DFT results

Within r2SCAN, Mn6CN [No. 148] is found to have a net magnetic moment μ of 0.00 μ_B/atom.
Within r2SCAN, Gd2FeCoSi2 [P-4m2] is found to have a net magnetic moment μ of 2.38 μ_B/atom.
Within r2SCAN, VTa2B4 [No. 71] (remark: the magnetic order is undecided) is found to have a net magnetic moment μ of 0.01 μ_B/atom.
Within HISS, CuK2C2O6 [No. 43] (at 6 GPa) is found to have a net magnetic moment μ of 0.09 μ_B/atom.
Within r2SCAN+rVV10, HgMgSe2 [No. 115] is found to have a net magnetic moment μ of 0.00 μ_B/atom.
Within r2SCAN+rVV10, Au2O2F6 [No. 88] (remark: the magnetic order is undecided) is found to have a net magnetic moment μ of 0.10 μ_B/atom.
PdMgCeSi2 [No. 119] was studied in r2SCAN, where its net magnetic moment μ equals 0.00 μ_B/atom.
Ba2La3Ti2Nb2O15 [P-3c1] was studied in r2SCAN+U, where its net magnetic moment μ equals 0.04 μ_B/atom.